Calculated properties

compound & symmetry & system & functional & remark & result \\
\hline
inverse Heusler Fe$_{2}$CoGe & - & - & r2SCAN meta-GGA & - & absorption of a small sphere in water (400 to 700 nm) 15 μm²/μm³; absorption of a small sphere in water (700 to 1350 nm) 5.8 μm²/μm³ \\
RbAuTe & P6$_{3}$/mmc & I-for-Te substitution, 1/8 substitution & SG4 & - & calculated gap between filled and empty levels 0.000 eV \\
Cs$_{3}$LaSb$_{2}$O$_{6}$ & P$\bar{3}$m1 & - & r2SCAN meta-GGA & - & electrons per atom (filled shells, Cs 5p) 5.9; band centre from the valence band top (filled shells, Cs 5p) -7.29 eV; electrons per atom (filled shells, La 5d) 1.2; band centre from the valence band top (filled shells, La 5d) -2.71 eV; electrons per atom (filled shells, La 4f) 0.2; band centre from the valence band top (filled shells, La 4f) -1.68 eV \\
Mg2TaCo5B2 & P4/mbm & - & r2SCAN meta-GGA & - & largest spin moment within a sphere 0.61 μB; best other order less best altermagnet -0.3 meV per magnetic atom \\
CoNi4Al5 & P4/mmm & - & r2SCAN meta-GGA & - & nearest neighbours (Co–Al) 2.45 Å; nearest neighbours (Ni–Al) 2.47 Å \\
CuNiPt2O6 & Cmmm & - & r2SCAN+U & - & calculated least direct gap 1.19 eV; calculated band gap with spin-orbit coupling 0.90 eV \\
YNi$_{2}$Mg$_{3}$ & P6/mmm & - & r2SCAN meta-GGA & - & volume 18.5 Å³/atom \\
RbLiMgBr$_{4}$ & P2$_{1}$/m & - & r2SCAN+rVV10 shifted to the HSE06 gap & - & refractive index at long wavelengths 1.70; electronic permittivity 2.88; refractive index at 589 nm 1.73; birefringence at long wavelengths 0.019; birefringence at 589 nm 0.020; Abbe number 37 \\
bismuth scandate & R3m & - & r2SCAN meta-GGA & - & powder d 7.37 pm/V; largest d with pump and harmonic polarised alike 9.01 pm/V; Miller ratio 0.136 pm/V \\
Mg2Sn9O13 & C2/m & - & r2SCAN, for the best-conducting or the mean polarisation & above a zero of ε1 at 1.42 eV that is too damped to count & energy of the lowest plasmon for the best-conducting or the mean polarisation 3.31 eV \\
Cr$_{3}$C$_{2}$(001)/La$_{2}$Si$_{2}$O$_{7}$(001) & - & - & r2SCAN+rVV10 & this method failed a lab check: work of separation & work of separation 1.77 J/m² \\
C substituting for Si at the CoSi$_{2}$(001)/Si(001) interface with a half monolayer of Co & - & 1.69·10¹⁴ at./cm² & HSE06 hybrid DFT & another sort of site lies lower; a lone dopant may differ; an idealized interface; the same calculation in r2SCAN failed its lab check & electron barrier 0.80 eV; hole barrier 0.36 eV \\